First-principles data

formula, space group, functional, result
LiY2RuI2, P-3m1, r2SCAN+rVV10, unit cell volume (Z = 1) 161.0 Å³; volume per atom 26.84 Å³
ordered Hf0.5Ti0.5Si2, P2/c, PET-OMAD-S (machine-learned potential), unit cell volume 178.2 Å³; number of atoms in the cell 12; volume per atom 14.85 Å³
Y2Sb, P4/nmm, optB88-vdW, unit cell volume 168.6 Å³; number of formula units Z 2
Cu6InSn, Pmm2, PET-OMat-S (machine-learned potential), unit cell volume 123.1 Å³; number of formula units Z 1; volume per atom 15.39 Å³